Simulation summary

r2SCAN + SOC gives monoclinic SrMnInCl₅ (strontium manganese indium chloride) [C2/c] a MCA constant of 0.015 MJ/m³ and an anisotropy energy E_ani of 0.023 meV per magnetic atom.
r2SCAN + SOC predicts that orthorhombic Fe-Co compound FeCo₇ [Cmmm] has a MCA constant of 0.12 MJ/m³, an anisotropy energy E_ani of 0.0079 meV per magnetic atom, an anisotropy field of 0.14 T, a dimensionless magnetic hardness (κ) of 0.19, an upper bound on (BH)_max of 215 kJ/m³ and a spin-only magnetisation of 2.06 T.
r2SCAN + SOC predicts that rhombohedral MnGe₃I₈ [R3̄m] has a MCA constant of 0.0097 MJ/m³ and an anisotropy energy E_ani of 0.026 meV per magnetic atom.
r2SCAN + SOC predicts that orthorhombic CuCrSnSe₄ (copper chromium tin selenide) [Imma] has a MCA constant of 0.052 MJ/m³ and an anisotropy energy E_ani of 0.051 meV per magnetic atom.
r2SCAN + SOC predicts that rhombohedral Li(O₂)₄ [R3̄m] has a MCA constant of -0.31 MJ/m³, an anisotropy energy E_ani of -0.025 meV per magnetic atom and a spin-only magnetisation of 0.33 T.
r2SCAN + SOC gives tetragonal Mn-Rh-Pd compound MnRh₆Pd [P4/mmm] a MCA constant of 0.46 MJ/m³ and an anisotropy energy E_ani of 0.32 meV per magnetic atom.
r2SCAN + SOC gives CeFeI6 [P-31m] a MCA constant of 0.86 MJ/m³ and an anisotropy energy E_ani of 1.7 meV per magnetic atom.
r2SCAN + SOC gives LiMn(SO4)(OH) [P21/c] a MCA constant of 0.037 MJ/m³ and an anisotropy energy E_ani of 0.022 meV per magnetic atom.
r2SCAN + SOC gives orthorhombic Ni-Ir compound Ni₂Ir [Cmcm] a MCA constant of 14.8 MJ/m³, an anisotropy energy E_ani of 1.7 meV per magnetic atom, an anisotropy field of 58 T, a dimensionless magnetic hardness (κ) of 6.74, an upper bound on (BH)_max of 81 kJ/m³ and a spin-only magnetisation of 0.64 T.
r2SCAN + SOC gives orthorhombic Ti-V-Co compound Ti₄VCo₃ [Pmmm] a MCA constant of 0.14 MJ/m³ and an anisotropy energy E_ani of 0.025 meV per magnetic atom.
r2SCAN + SOC gives cubic Tl₂MgMnF₆ (thallium magnesium manganese fluoride) [Fm3̄m] a MCA constant of -0.035 MJ/m³ and an anisotropy energy E_ani of -0.031 meV per magnetic atom.
r2SCAN + SOC gives ScZr2TiBi2 [I4mm] a MCA constant of 0.39 MJ/m³ and an anisotropy energy E_ani of 0.35 meV per magnetic atom.